Simulation summary

Q: What does r²SCAN + spin-orbit coupling give for hole transport in RbSc3F10 (space group Pmma) (remark: The holes are so heavy that they may hop rather than move in bands, which the calculation assumes)?
A: The Seebeck coefficient at 900 K and a carrier concentration of 1e+18 cm⁻³ is 803 μV K⁻¹, the Seebeck coefficient at 900 K and a carrier concentration of 1e+19 cm⁻³ is 604 μV K⁻¹, the Seebeck coefficient at 900 K and a carrier concentration of 1e+20 cm⁻³ is 406 μV K⁻¹ and the Seebeck coefficient at 900 K and a carrier concentration of 1e+21 cm⁻³ is 201 μV K⁻¹.

Task: estimate the r²SCAN + spin-orbit coupling result for hole transport in Cu2ZrTeSeS (space group C2/m) (remark: The undoped crystal's own electrons and holes change the coefficient by 10 μV/K or more up to 10¹⁹ per cm³ at 600 K and up to 10¹⁹ at 900 K, and the second set's often at heavier doping and lower temperature too. Those values hang on the gap, and on giving electrons and holes the same relaxation time. r2SCAN usually makes a gap too narrow. HSE06 gives these bands a gap of 0.70 eV).
Answer: Seebeck coefficient at 900 K and a carrier concentration of 1e+18 cm⁻³ 130 μV K⁻¹, Seebeck coefficient at 900 K and a carrier concentration of 1e+19 cm⁻³ 172 μV K⁻¹, Seebeck coefficient at 900 K and a carrier concentration of 1e+20 cm⁻³ 149 μV K⁻¹ and Seebeck coefficient at 900 K and a carrier concentration of 1e+21 cm⁻³ 53 μV K⁻¹